DFT results

| crystal | symmetry | theory | result |
|---|---|---|---|
| Ba3SrCa2W2O12 (110) | P1 | r2SCAN | surface energy 1.16 J/m² |
| TlAgVI6 | C2 | r2SCAN+U+rVV10 | energy above hull 73 meV/atom; density 5.50 g/cm³; formation energy with spin-orbit coupling -0.393 eV/atom |
| NaPuCl6 | P-31m | r2SCAN+rVV10 | sizes of spin moments (with spin-orbit coupling, Pu) 2.96 μB |
| I41/amd YSi2(001) on Fm-3m Au(100), fit 3 | - | r2SCAN+rVV10 | work of separation 3.05 J/m²; shortest distance across 2.44 Å; contact potential -0.548 eV |